r²SCAN gives CuNiV2O7 [Cc] (remark: doubtful) an electron band mass of 4.48 m0.
r²SCAN gives Ca4RhCu3 [Pmm2] a mean Bader atomic volume of calcium of 15.8 Å^3, a mean Bader atomic volume of rhodium of 34.2 Å^3 and a mean Bader atomic volume of copper of 29.4 Å^3.
r²SCAN with the coupling to phonons gives Y2RhSi [Amm2, orthorhombic] a γ (r2SCAN) of 7.80 mJ/(mol K²).
r²SCAN+U shifted to the HSE06 gap gives ZrTiF6 [R-3m] an ordinary-ray index of refraction at a wavelength of 589 nm of 3.05 and a refractive index along the c axis at 589 nm of 2.97.
mTASK gives RuTlTeO6 (11-20) [P312, trigonal] (7.9 Å thick layer) (remark: doubtful) a work function φ of 5.82 eV.
r²SCAN gives YAu2Al5 [Immm, orthorhombic] an electronic density of states N(E_F) with SO coupling of 0.26 per eV per atom.
r²SCAN+rVV10 predicts that WMo2STe3Se2 [Cm] (+3% biaxial strain in the (001) plane) has a frequency of the lowest Γ-point optical mode (negative values denote imaginary frequencies) of 76.50 1/cm.
Meep, on r²SCAN+rVV10 predicts that Ni4As3Se5 [R3] has an image contrast of the mask's dense lines of 96.0 % and a two-pitch best-focus delta of the mask of 7.2 nm.
r²SCAN gives a neutral V_Ni center in Mo2NiAl5 [P4/mmm, tetragonal] (vs. pure elements, 32 atoms/cell) (remark: doubtful) a formation energy of 1.24 eV.
r²SCAN gives Yb2O3 [Ia-3] an average Bader charge of Yb of 2.12 e and an average Bader charge of O of -1.42 e.
r²SCAN with HSE06 band edges gives a V_S center in SrCuSF [P4/nmm, tetragonal] an acceptor ionization energy (0/1−) of 2.76 eV, an E_c − ε(0/1−) of 0.11 eV, an ε(1−/2−) − E_v of 2.80 eV and an E_c − ε(1−/2−) of 0.07 eV.
r²SCAN+rVV10 predicts that Ac6MgGe2S14 [P3, trigonal] has an energy above the convex hull of 0.0 meV atom⁻¹, an energy of cohesion of 5.31 eV per atom, a ρ of 5.63 g/cc and a formation energy per atom including spin-orbit coupling of -1.996 eV per atom.
r²SCAN gives La16Co5Ir3 [Cm] a volume magnetization μ_0M of 0.029 T and a spin polarization of the density of states at the Fermi level of 11 %.
r²SCAN-L gives a W_Sc center in ScTe2 [C2/m, monoclinic] (1 out of 10) a density of electronic states g(E) within roughly 0.4 eV on either side of the Fermi level of 0.322 states/eV per atom.
optPBE-vdW predicts that Cu2CdGeS3Se [Cm, monoclinic] has a cell volume per atom of 21.6 Å3/atom.
HSE06+BSE gives KAuO2 [Cmcm] a binding energy of the first direct exciton of 2.255 eV.